## BaAu2GeS4 (No. 20)
r²SCAN results
mean Bader effective charge Q_B of Ba: 1.57 e
mean Bader effective charge Q_B of Au: 0.09 e
mean Bader effective charge Q_B of Ge: 1.38 e
mean Bader effective charge Q_B of S: -0.78 e

## Fr2Pu2O7 (No. 12)
r²SCAN+U results
mean Bader effective charge Q_B of Fr: 0.91 e
mean Bader effective charge Q_B of Pu: 2.70 e
mean Bader effective charge Q_B of O: -1.03 e

## (NH4)2CdNi(SCN)6 (No. 14)
r²SCAN+rVV10 results
mean Bader effective charge Q_B of Cd: 1.02 e
mean Bader effective charge Q_B of Ni: 1.42 e
mean Bader effective charge Q_B of C: 0.58 e
mean Bader effective charge Q_B of N: -1.31 e
mean Bader effective charge Q_B of H: 0.49 e
mean Bader effective charge Q_B of S: 0.12 e

## Sc4Pt2Zn3 (No. 164)
r²SCAN results
mean Bader effective charge Q_B of Sc: 1.55 e
mean Bader effective charge Q_B of Pt: -2.20 e
mean Bader effective charge Q_B of Zn: -0.60 e

## CsBePaSe4 (No. 11)
r²SCAN+rVV10 results
mean Bader effective charge Q_B of Cs: 0.81 e
mean Bader effective charge Q_B of Be: 1.62 e
mean Bader effective charge Q_B of Pa: 2.18 e
mean Bader effective charge Q_B of Se: -1.15 e

## YbAu2Si2 (No. 139)
r²SCAN results
mean Bader effective charge Q_B of Yb: 1.51 e
mean Bader effective charge Q_B of Au: -0.91 e
mean Bader effective charge Q_B of Si: 0.16 e

## CsGeVI6 (C2)
r²SCAN+U+rVV10 results
mean Bader effective charge Q_B of Cs: 0.85 e
mean Bader effective charge Q_B of Ge: 0.78 e
mean Bader effective charge Q_B of V: 1.44 e
mean Bader effective charge Q_B of I: -0.51 e

## AgRu3O12 (No. 161)
r²SCAN results
mean Bader effective charge Q_B of Ag: 1.00 e
mean Bader effective charge Q_B of Ru: 2.37 e
mean Bader effective charge Q_B of O: -0.68 e

## Cr6O11 (P-1)
r²SCAN+U results
mean Bader effective charge Q_B of Cr: 2.01 e
mean Bader effective charge Q_B of O: -1.10 e

## LaRu (No. 194)
r²SCAN results
mean Bader effective charge Q_B of La: 1.28 e
mean Bader effective charge Q_B of Ru: -1.28 e

## MnPt5Ag2 (No. 139)
r²SCAN results
mean Bader effective charge Q_B of Mn: 1.14 e
mean Bader effective charge Q_B of Pt: -0.32 e
mean Bader effective charge Q_B of Ag: 0.23 e

## CrNi9Sn2 (No. 123)
r²SCAN results
mean Bader effective charge Q_B of Cr: 0.86 e
mean Bader effective charge Q_B of Ni: -0.22 e
mean Bader effective charge Q_B of Sn: 0.56 e

## Sr3La3Ge4 (No. 38)
r²SCAN results
mean Bader effective charge Q_B of Sr: 1.17 e
mean Bader effective charge Q_B of La: 1.11 e
mean Bader effective charge Q_B of Ge: -1.64 e

## Rb2PbTe2 (No. 14)
r²SCAN+rVV10 results
mean Bader effective charge Q_B of Rb: 0.79 e
mean Bader effective charge Q_B of Pb: 0.55 e
mean Bader effective charge Q_B of Te: -1.06 e

## LaMg3Ag4 (No. 166)
r²SCAN results
mean Bader effective charge Q_B of La: 1.51 e
mean Bader effective charge Q_B of Mg: 1.48 e
mean Bader effective charge Q_B of Ag: -1.48 e

## BaCoWO6 (No. 5)
r²SCAN+U results
mean Bader effective charge Q_B of Ba: 1.72 e
mean Bader effective charge Q_B of Co: 1.70 e
mean Bader effective charge Q_B of W: 3.18 e
mean Bader effective charge Q_B of O: -1.10 e

## MnNi15Ge4 (No. 123)
r²SCAN results
mean Bader effective charge Q_B of Mn: 0.70 e
mean Bader effective charge Q_B of Ni: -0.10 e
mean Bader effective charge Q_B of Ge: 0.21 e

## UTeI (No. 59)
r²SCAN+rVV10 results
mean Bader effective charge Q_B of U: 1.76 e
mean Bader effective charge Q_B of Te: -1.13 e
mean Bader effective charge Q_B of I: -0.62 e

## In3SbS6 (No. 11)
r²SCAN+rVV10 results
mean Bader effective charge Q_B of In: 1.40 e
mean Bader effective charge Q_B of Sb: 1.33 e
mean Bader effective charge Q_B of S: -0.92 e

## Ru4AlSi3 (No. 139)
r²SCAN results
mean Bader effective charge Q_B of Ru: -1.13 e
mean Bader effective charge Q_B of Al: 2.21 e
mean Bader effective charge Q_B of Si: 0.76 e

## CsLi2AcSb2 (No. 164)
r²SCAN+rVV10 results
mean Bader effective charge Q_B of Cs: 0.69 e
mean Bader effective charge Q_B of Li: 0.86 e
mean Bader effective charge Q_B of Ac: 1.73 e
mean Bader effective charge Q_B of Sb: -2.07 e

## Ag2ZrIn (No. 225)
r²SCAN results
mean Bader effective charge Q_B of Ag: -0.79 e
mean Bader effective charge Q_B of Zr: 1.51 e
mean Bader effective charge Q_B of In: 0.07 e

## CsLu2Cu3Se5 (No. 63)
r²SCAN results
mean Bader effective charge Q_B of Cs: 0.78 e
mean Bader effective charge Q_B of Lu: 1.90 e
mean Bader effective charge Q_B of Cu: 0.37 e
mean Bader effective charge Q_B of Se: -1.14 e

## Co4AgGa5 (No. 123)
r²SCAN results
mean Bader effective charge Q_B of Co: -0.33 e
mean Bader effective charge Q_B of Ag: -0.20 e
mean Bader effective charge Q_B of Ga: 0.30 e

## CsNiHfS3 (No. 63)
r²SCAN results
mean Bader effective charge Q_B of Cs: 0.82 e
mean Bader effective charge Q_B of Ni: 0.48 e
mean Bader effective charge Q_B of Hf: 2.19 e
mean Bader effective charge Q_B of S: -1.16 e

## Sr2ZrNbO6 (No. 225)
r²SCAN results
mean Bader effective charge Q_B of Sr: 1.64 e
mean Bader effective charge Q_B of Zr: 2.51 e
mean Bader effective charge Q_B of Nb: 2.62 e
mean Bader effective charge Q_B of O: -1.40 e

## BiReO4 (No. 63)
r²SCAN results
mean Bader effective charge Q_B of Bi: 1.98 e
mean Bader effective charge Q_B of Re: 2.60 e
mean Bader effective charge Q_B of O: -1.14 e

## Sr2ZnBiSb (No. 11)
r²SCAN+rVV10 results
mean Bader effective charge Q_B of Sr: 1.40 e
mean Bader effective charge Q_B of Zn: 0.05 e
mean Bader effective charge Q_B of Bi: -1.22 e
mean Bader effective charge Q_B of Sb: -1.64 e

## PbHoInBr6 (No. 163)
r²SCAN+rVV10 results
mean Bader effective charge Q_B of Pb: 1.21 e
mean Bader effective charge Q_B of Ho: 2.02 e
mean Bader effective charge Q_B of In: 0.78 e
mean Bader effective charge Q_B of Br: -0.67 e

## BaZrAs2 (No. 166)
r²SCAN+rVV10 results
mean Bader effective charge Q_B of Ba: 1.25 e
mean Bader effective charge Q_B of Zr: 1.82 e
mean Bader effective charge Q_B of As: -1.54 e

## Ba2Au6Sn3 (No. 189)
r²SCAN results
mean Bader effective charge Q_B of Ba: 1.38 e
mean Bader effective charge Q_B of Au: -0.69 e
mean Bader effective charge Q_B of Sn: 0.47 e

## Hf6NiSi2 (No. 189)
r²SCAN results
mean Bader effective charge Q_B of Hf: 1.00 e
mean Bader effective charge Q_B of Ni: -2.09 e
mean Bader effective charge Q_B of Si: -1.95 e